Co4Pt3Rh (space group Pmm2); DFT-r2SCAN; maximum local magnetic moment: 2.22 μ_B; μ0M: 1.18 T; absolute value of the spin polarization at EF: 51 %; E(lowest non-FM order) − E(FM): 78 meV per magnetic atom
Ir3Ni8 (space group C2/m); DFT-r2SCAN (remark: the magnetic order is undecided); maximum local magnetic moment: 0.89 μ_B; μ0M: 0.62 T; absolute value of the spin polarization at EF: 34 %; E(lowest non-FM order) − E(FM): 1 meV per magnetic atom
FeRhS4 (space group P21/c); DFT-r2SCAN; maximum local magnetic moment: 0.50 μ_B; μ0M: 0.12 T; absolute value of the spin polarization at EF: 72 %; E(lowest non-FM order) − E(FM): 12 meV per magnetic atom
Ru4U2Y3 (space group C2/m); DFT-r2SCAN; maximum local magnetic moment: 1.04 μ_B; μ0M: 0.00 T; absolute value of the spin polarization at EF: 0.00 %; E(lowest non-FM order) − E(FM): -10 meV per magnetic atom
fcc Ti; DFT-r2SCAN (remark: the magnetic order is undecided); maximum local magnetic moment: 0.46 μ_B; μ0M: 0.00 T; absolute value of the spin polarization at EF: 0.00 %; E(lowest non-FM order) − E(FM): -2 meV per magnetic atom
MnCo7 (space group Im-3m); DFT-r2SCAN; maximum local magnetic moment: 3.40 μ_B; μ0M: 2.19 T; absolute value of the spin polarization at EF: 59 %; E(lowest non-FM order) − E(FM): 188 meV per magnetic atom
FeIn2Si (space group P2_1/m); DFT-r2SCAN; maximum local magnetic moment: 1.27 μ_B; μ0M: 0.00 T; absolute value of the spin polarization at EF: 0.00 %; E(lowest non-FM order) − E(FM): -12 meV per magnetic atom
K3Co2F7 (space group I4/mmm); DFT-r2SCAN; maximum local magnetic moment: 2.59 μ_B; μ0M: 0.00 T; E(lowest non-FM order) − E(FM): -41 meV per magnetic atom